## BaMgCoF6 [#15]
r2SCAN+U results
mean atoms-in-molecules (AIM) charge on Ba: 1.77 e
mean atoms-in-molecules (AIM) charge on Mg: 1.79 e
mean atoms-in-molecules (AIM) charge on Co: 1.53 e
mean atoms-in-molecules (AIM) charge on F: -0.85 e

## MgGeB2O6 [#15]
r2SCAN meta-GGA results
mean atoms-in-molecules (AIM) charge on Mg: 1.76 e
mean atoms-in-molecules (AIM) charge on Ge: 2.54 e
mean atoms-in-molecules (AIM) charge on B: 2.43 e
mean atoms-in-molecules (AIM) charge on O: -1.53 e

## K3MnPu2Se6 [#12]
r2SCAN+rVV10 results
mean atoms-in-molecules (AIM) charge on K: 0.79 e
mean atoms-in-molecules (AIM) charge on Mn: 1.22 e
mean atoms-in-molecules (AIM) charge on Pu: 1.79 e
mean atoms-in-molecules (AIM) charge on Se: -1.20 e

## MoCr2Ir5 [#42]
r2SCAN meta-GGA results
mean atoms-in-molecules (AIM) charge on Mo: 1.04 e
mean atoms-in-molecules (AIM) charge on Cr: 1.00 e
mean atoms-in-molecules (AIM) charge on Ir: -0.61 e

## PdAg2Zn [#123]
r2SCAN meta-GGA results
mean atoms-in-molecules (AIM) charge on Pd: -0.34 e
mean atoms-in-molecules (AIM) charge on Ag: -0.05 e
mean atoms-in-molecules (AIM) charge on Zn: 0.43 e

## Sr3Ir4Ge4 [#71]
r2SCAN meta-GGA results
mean atoms-in-molecules (AIM) charge on Sr: 1.40 e
mean atoms-in-molecules (AIM) charge on Ir: -1.04 e
mean atoms-in-molecules (AIM) charge on Ge: -0.01 e

## CeMgPt [P-62m]
r2SCAN meta-GGA results
mean atoms-in-molecules (AIM) charge on Ce: 1.35 e
mean atoms-in-molecules (AIM) charge on Mg: 1.39 e
mean atoms-in-molecules (AIM) charge on Pt: -2.74 e

## LaRu2Ga3 [Cmcm]
r2SCAN meta-GGA results
mean atoms-in-molecules (AIM) charge on La: 1.49 e
mean atoms-in-molecules (AIM) charge on Ru: -0.76 e
mean atoms-in-molecules (AIM) charge on Ga: 0.01 e

## Sr2Pd5Ga4 [#69]
r2SCAN meta-GGA results
mean atoms-in-molecules (AIM) charge on Sr: 1.42 e
mean atoms-in-molecules (AIM) charge on Pd: -0.75 e
mean atoms-in-molecules (AIM) charge on Ga: 0.22 e

## monoclinic double perovskite Sr2HoTaO6
r2SCAN meta-GGA results
mean atoms-in-molecules (AIM) charge on Sr: 1.62 e
mean atoms-in-molecules (AIM) charge on Ho: 2.17 e
mean atoms-in-molecules (AIM) charge on Ta: 3.01 e
mean atoms-in-molecules (AIM) charge on O: -1.40 e

## Cs2RbBi [P63/mmc]
r2SCAN+rVV10 results
mean atoms-in-molecules (AIM) charge on Cs: 0.62 e
mean atoms-in-molecules (AIM) charge on Rb: 0.66 e
mean atoms-in-molecules (AIM) charge on Bi: -1.90 e

## K2MnP2S7 [#2]
r2SCAN+rVV10 results
mean atoms-in-molecules (AIM) charge on K: 0.85 e
mean atoms-in-molecules (AIM) charge on Mn: 1.34 e
mean atoms-in-molecules (AIM) charge on P: 1.55 e
mean atoms-in-molecules (AIM) charge on S: -0.88 e

## RhBi3 [Im-3]
r2SCAN+rVV10 results
mean atoms-in-molecules (AIM) charge on Rh: -0.56 e
mean atoms-in-molecules (AIM) charge on Bi: 0.19 e

## Ti4Ni4Ge7 [I4/mmm]
r2SCAN meta-GGA results
mean atoms-in-molecules (AIM) charge on Ti: 1.29 e
mean atoms-in-molecules (AIM) charge on Ni: -0.29 e
mean atoms-in-molecules (AIM) charge on Ge: -0.57 e

## Gd2ZnSb4 [#115]
r2SCAN+rVV10 results
mean atoms-in-molecules (AIM) charge on Gd: 1.55 e
mean atoms-in-molecules (AIM) charge on Zn: 0.05 e
mean atoms-in-molecules (AIM) charge on Sb: -0.79 e

## V3Mo2Ru [#65]
r2SCAN meta-GGA results
mean atoms-in-molecules (AIM) charge on V: 0.81 e
mean atoms-in-molecules (AIM) charge on Mo: -0.56 e
mean atoms-in-molecules (AIM) charge on Ru: -1.32 e